Calculations on NiCa3Si2 [Pnma] with r²SCAN yield a Fermi-level density of states of 0.63 per eV per atom.
Calculations on Ca5Pd [Pnma] with r²SCAN yield a Fermi-level density of states of 0.74 per eV per atom.
With r²SCAN, we obtain for In2Ca3Si4 [C2/m] a Fermi-level density of states of 0.18 per eV per atom.
With r²SCAN, we obtain for Sc2RuCuGa4 [Amm2] a Fermi-level density of states of 0.52 per eV per atom.
With r²SCAN, we obtain for Pt3SrBa3 [R-3] a Fermi-level density of states of 0.45 per eV per atom.
With r²SCAN, we obtain for Ni6CoMo2 [C2/m] a Fermi-level density of states of 0.99 per eV per atom.
With r²SCAN, we obtain for Sn2CoLa3 [Pnma] a Fermi-level density of states of 0.51 per eV per atom.
Calculations on AgCuPt2 [R-3m] with r²SCAN yield a Fermi-level density of states of 0.38 per eV per atom.
Calculations on Y3Mg2Pd2CuAl [Amm2] with r²SCAN yield a Fermi-level density of states of 0.66 per eV per atom.
With r²SCAN, we obtain for Sn2In2CaBa [P-3m1] a Fermi-level density of states of 0.36 per eV per atom.
With r²SCAN, we obtain for PtRu2La5 [I4/mcm] a Fermi-level density of states of 0.68 per eV per atom.
With r²SCAN, we obtain for Ca4Pd3Ag [P4/mmm] a Fermi-level density of states of 0.28 per eV per atom.
Calculations on IrNi3Sr2Ge4 [P-4m2] with r²SCAN yield a Fermi-level density of states of 0.48 per eV per atom.
With r²SCAN, we obtain for Mg2Rh2AgZn5 [P4/mbm] a Fermi-level density of states of 0.31 per eV per atom.
With r²SCAN, we obtain for CoAgSe4 [P2/m] a Fermi-level density of states of 0.20 per eV per atom.
With r²SCAN, we obtain for Sc2Rh3Au3 [Pmmm] a Fermi-level density of states of 0.84 per eV per atom.
With r²SCAN+rVV10, we obtain for InRhBa6 [C2/m] a Fermi-level density of states of 0.73 per eV per atom.
Calculations on TiRuPtCu [Pmmm] with r²SCAN yield a Fermi-level density of states of 0.69 per eV per atom.
Calculations on Rh2BaO6 [P-31m] with r²SCAN yield a Fermi-level density of states of 0.14 per eV per atom.
Calculations on Bi2Sr6NSe [P21/c] with r²SCAN+rVV10 yield a Fermi-level density of states of 0.48 per eV per atom.
Calculations on Ni2Mg3Gd2 [Cmmm] with r²SCAN yield a Fermi-level density of states of 0.56 per eV per atom.
Calculations on Pt5IrSc6 [Cmmm] with r²SCAN yield a Fermi-level density of states of 0.51 per eV per atom.
Calculations on RhV2C [R-3m] with r²SCAN yield a Fermi-level density of states of 0.83 per eV per atom.
With r²SCAN, we obtain for Y3IrC4 [C2/m] a Fermi-level density of states of 0.24 per eV per atom.